Calculated properties

Al3InSb2P2 [P3m1, no. 156] by GGA-PBEsol → volume of the unit cell 206.6 Å³, number of formula units Z 1